Q: What does r2SCAN+rVV10 give for C11H8FeN4O7 (P-1, #2)?
A: The formation energy is -0.40 eV/atom.

Q: What does r2SCAN+rVV10 give for Ga2S3 (Cmc21)?
A: The formation energy is -0.81 eV/atom.
In experiments on Ga2S3 (Cc), the formation enthalpy is -122.8 kcal/mol (298 K).

Task: estimate the r2SCAN result for CsMg2RbSb2 (P4mm, #99).
Answer: formation energy -0.74 eV/atom

Q: What does r2SCAN give for MnPPt5 (P4/mmm, #123)?
A: The formation energy is -0.54 eV/atom.

Task: estimate the r2SCAN result for O12OsTb6 (R-3, #148).
Answer: formation energy -3.35 eV/atom

Task: estimate the r2SCAN result for Ca2Sb2SeSr2 (I4/mmm, #139).
Answer: formation energy -1.45 eV/atom

Q: What does r2SCAN+rVV10 give for W3MoTe4Se4 (P-6m2)?
A: The formation energy is -0.35 eV/atom.

Task: estimate the r2SCAN result for Th3N4 (R-3m).
Answer: formation energy -1.84 eV/atom
Experimentally, it has a formation enthalpy of -310 kcal/mol (298 K).

Task: estimate the r2SCAN+rVV10 result for NaPaS6Y2 (R3, #146).
Answer: formation energy -2.04 eV/atom

Q: What does r2SCAN give for N4O8Rb3Ti8 (R32, #155)?
A: The formation energy is -2.48 eV/atom.

Task: estimate the GAM result for LiPd2Y6Zn3 (I4mm, #107).
Answer: formation energy -0.34 eV/atom

Task: estimate the HSE06+D3 result for MoSeTe (P-3m1, #164).
Answer: formation energy -0.52 eV/atom